| compound | space group | method | result |
|---|---|---|---|
| monoclinic Mo6Fe3RhN2 | P21 | r2SCAN | electrons per atom (filled shells, Mo 4d) 5.1; band centre from the Fermi level (filled shells, Mo 4d) -3.00 eV; electrons per atom (filled shells, Fe 3d) 6.6; band centre from the Fermi level (filled shells, Fe 3d) -2.93 eV; electrons per atom (filled shells, Rh 4d) 8.2; band centre from the Fermi level (filled shells, Rh 4d) -3.16 eV |
| VMo4 | C2/m | r2SCAN | electrons per atom (filled shells, V 3d) 3.8; band centre from the Fermi level (filled shells, V 3d) -1.77 eV; electrons per atom (filled shells, Mo 4d) 5.2; band centre from the Fermi level (filled shells, Mo 4d) -2.76 eV |
| tetragonal TbCu4Al8 | I4/mmm | r2SCAN | electrons per atom (filled shells, Tb 5d) 2.7; band centre from the Fermi level (filled shells, Tb 5d) -2.86 eV; electrons per atom (filled shells, Cu 3d) 9.7; band centre from the Fermi level (filled shells, Cu 3d) -4.41 eV; electrons per atom (filled shells, Al 3p) 2.3; band centre from the Fermi level (filled shells, Al 3p) -4.44 eV |
| orthorhombic BaIr4Ge6 | Fmm2 | r2SCAN | electrons per atom (filled shells, Ba 5p) 5.9; band centre from the Fermi level (filled shells, Ba 5p) -13.18 eV; electrons per atom (filled shells, Ir 5d) 8.1; band centre from the Fermi level (filled shells, Ir 5d) -3.73 eV; electrons per atom (filled shells, Ge 4s) 1.5; band centre from the Fermi level (filled shells, Ge 4s) -9.28 eV |
| orthorhombic La5As4S | Immm | r2SCAN+rVV10 | electrons per atom (filled shells, La 5d) 1.9; electrons per atom (filled shells, La 4f) 0.2; band centre from the Fermi level (filled shells, La 4f) -2.07 eV; electrons per atom (filled shells, As 4s) 1.5; band centre from the Fermi level (filled shells, As 4s) -10.25 eV; electrons per atom (filled shells, As 4p) 3.8 |
| rhombohedral TlScGa2Br6 | R3 | r2SCAN+rVV10 | electrons per atom (filled shells, Tl 6s) 1.9; band centre from the valence band top (filled shells, Tl 6s) -4.25 eV; electrons per atom (filled shells, Tl 6p) 0.8; electrons per atom (filled shells, Sc 3d) 1.5; electrons per atom (filled shells, Ga 4s) 1.9; band centre from the valence band top (filled shells, Ga 4s) -3.20 eV |
| orthorhombic LaY2Au | Pnma | r2SCAN | electrons per atom (filled shells, La 5d) 2.4; band centre from the Fermi level (filled shells, La 5d) -1.24 eV; electrons per atom (filled shells, La 4f) 0.1; band centre from the Fermi level (filled shells, La 4f) -1.27 eV; electrons per atom (filled shells, Y 4d) 1.9; band centre from the Fermi level (filled shells, Y 4d) -1.27 eV |
| MnPt2Cu | I4/mmm | r2SCAN | electrons per atom (filled shells, Mn 3d) 5.5; band centre from the Fermi level (filled shells, Mn 3d) -2.98 eV; electrons per atom (filled shells, Pt 5d) 9.1; band centre from the Fermi level (filled shells, Pt 5d) -3.35 eV; electrons per atom (filled shells, Cu 3d) 9.8; band centre from the Fermi level (filled shells, Cu 3d) -2.41 eV |
| LiMnNp2O8 | Cmmm | r2SCAN+U | electrons per atom (filled shells, Mn 3d) 4.8; band centre from the valence band top (filled shells, Mn 3d) -3.61 eV; electrons per atom (filled shells, Np 6d) 1.6; band centre from the valence band top (filled shells, Np 6d) -3.68 eV; electrons per atom (filled shells, Np 5f) 3.6; band centre from the valence band top (filled shells, Np 5f) -1.71 eV |
| hexagonal CsVBr3 | P63/mmc | r2SCAN+U+rVV10 | electrons per atom (filled shells, Cs 5p) 6.0; band centre from the valence band top (filled shells, Cs 5p) -7.96 eV; electrons per atom (filled shells, V 3d) 3.7; band centre from the valence band top (filled shells, V 3d) -0.88 eV; electrons per atom (filled shells, Br 4p) 5.6; band centre from the valence band top (filled shells, Br 4p) -2.86 eV |
| monoclinic Rb2PbHfTe4 | P2/m | r2SCAN+rVV10 | electrons per atom (filled shells, Te 5s) 1.8; band centre from the valence band top (filled shells, Te 5s) -10.75 eV; electrons per atom (filled shells, Te 5p) 4.7; band centre from the valence band top (filled shells, Te 5p) -2.20 eV |
| monoclinic Rb3Sr2PaO6 | C2/m | r2SCAN | electrons per atom (filled shells, O 2p) 5.1; band centre from the valence band top (filled shells, O 2p) -1.12 eV |